DFT results

Within r2SCAN+rVV10, NiPdNbTe3 (P21/m) is found to have an electrons per atom (filled shells, Ni 3d) of 8.9, a band centre from the Fermi level (filled shells, Ni 3d) of -1.74 eV, an electrons per atom (filled shells, Pd 4d) of 9.3, a band centre from the Fermi level (filled shells, Pd 4d) of -3.27 eV, an electrons per atom (filled shells, Nb 4d) of 4.3 and a band centre from the Fermi level (filled shells, Nb 4d) of -2.57 eV.
Within r²SCAN, hexagonal V$_4$ZnInC$_2$ (P-6m2) is found to have a colour CIELAB (L*) of 78, a colour CIELAB (a*) of 0.00, a colour CIELAB (b*) of 3 and a colour CIELAB (C*) of 3.
The (001) surface of SrAg2SnSe2S2 (C2) (ending in half a plane of Sr over Se, Ag and SnS, from the bulk band edges) was studied in r2SCAN+rVV10, where its surface ionization energy equals 3.57 eV.
Sc5CoPt2In2 (P4/mbm) was studied in r²SCAN, where its mean Bader charge (Sc) equals 1.46 e, its mean Bader charge (Co) equals -2.21 e, its mean Bader charge (Pt) equals -1.93 e and its mean Bader charge (In) equals -0.63 e.
tetragonal Co$_5$CuAl$_4$ (P4/mmm) was studied in PBEsol+SOC, where its density of states within about 0.2 eV of the Fermi level equals 0.712 states/eV per atom, its largest spin moment on one atom equals 0.438 μB and its largest orbital moment on one atom, in size equals 0.023 μB.
Within r²SCAN, rhombohedral CaMg$_2$AgIn$_4$ (R-3m) is found to have a reflectance (450 nm) of 73 %, a reflectance (550 nm) of 73 %, a reflectance (633 nm) of 78 % and a reflectance (650 nm) of 78 %.
GeO2 (Pna21) (+1% uniaxial strain along [100]) was studied in GGA-PBEsol (remark: without LO-TO splitting), where its top optical phonon equals 909 cm⁻¹. Experiment gives unstrained GeO2 (rutile, P42/mnm) a highest zone-centre phonon of 870 cm⁻¹ (B2g Raman).
monoclinic Mo$_2$O$_5$ (C2/c) was studied in HSE, where its largest atomic moment equals 1.40 μB, its magnetisation equals 0.00 T and its lead of parallel spins over the best other order equals -23 meV per magnetic atom.